Computed values

Q: What does r²SCAN+U give for RbTlUCl6 (P-31c)?
A: The EFG Vzz (Cl) is 3.70 ×10²¹ V/m², the (Vxx − Vyy)/Vzz at the Cl site is 0.77, the magnitude of CQ(Cl) is 7.30 MHz and the highest nuclear quadrupole resonance frequency of chlorine is 4.00 MHz.

Task: estimate the r2SCAN result for Cu2SnS2 (copper tin sulfide) (Pm).
Answer: EFG Vzz (Sn) -12.8 ×10²¹ V/m² and (Vxx − Vyy)/Vzz at the Sn site 0.15

Q: What does r2SCAN give for RbPaNb2O8 (P-3m1)?
A: The EFG Vzz (Rb) is -3.36 ×10²¹ V/m², the (Vxx − Vyy)/Vzz at the Rb site is 0.00, the magnitude of CQ(Rb) is 10.8 MHz, the highest nuclear quadrupole resonance frequency of rubidium is 5.42 MHz, the EFG Vzz (Pa) is -23.9 ×10²¹ V/m² and the (Vxx − Vyy)/Vzz at the Pa site is 0.00.

Q: What does r2SCAN give for K2PdC2 (P-3m1)?
A: The EFG Vzz (K) is 2.79 ×10²¹ V/m², the (Vxx − Vyy)/Vzz at the K site is 0.00, the magnitude of CQ(K) is 4.06 MHz, the highest nuclear quadrupole resonance frequency of potassium is 2.03 MHz, the EFG Vzz (C) is -5.09 ×10²¹ V/m² and the (Vxx − Vyy)/Vzz at the C site is 0.00.